Computed values

DFT (r2SCAN) run on Ga₃GeO₆ (space group #8) finished: net moment per formula unit = 0.00 μB
DFT (PBEsol) run on AmOBr (space group #129) finished: net moment per formula unit = 6.0 μB
r2SCANh run on Ca₇W₄O₁₉ (space group #12) finished: net moment per formula unit = 0.00 μB
OFR2 run on CoPtNi₅ (space group #160) (remark: another spin order may be lower) finished: net moment per formula unit = 5.42 μB
r2SCAN+rVV10 run on K₂NpSe₃ (space group #12) finished: net moment per formula unit = 0.00 μB
DFT (PBEsol) run on CoCr2Se4 (space group C2/m) (remark: other calculations of this phase find no net moment) finished: net moment per formula unit = 6.91 μB
DFT (PBEsol) run on Fe₃Pt₅Ni₂ (space group #10) (remark: another spin order may be lower) finished: net moment per formula unit = 12.06 μB
hybrid DFT (HSE06) run on Ca₁₁Pb₂Ge₁₇O₄₈ (space group #1) finished: net moment per formula unit = 0.00 μB
r2SCAN+rVV10 run on Cs₃Al₁₂O₄N₁₀ (space group #111) finished: net moment per formula unit = 0.51 μB
DFT (PBEsol) run on LaNi3B4O12 (space group R32) (remark: another spin order may be lower) finished: net moment per formula unit = 3.0 μB
rev-vdW-DF2 run on KRuAs (space group #129) finished: net moment per formula unit = 0.00 μB
r2SCAN+U run on ZnTiMo(PO₄)₃ (space group #161) finished: net moment per formula unit = 0.00 μB
r2SCAN+rVV10 run on Mg₄Ge₂Te₃ (space group #194) finished: net moment per formula unit = 0.00 μB
DFT (r2SCAN) run on CaZr₃P₄ (space group #166) finished: net moment per formula unit = 0.00 μB
r2SCANh run on BaMgSe₂ (space group #166) finished: net moment per formula unit = 0.00 μB
DFT (r2SCAN) run on ZnGa₂SiN₄ (space group #7) finished: net moment per formula unit = 0.00 μB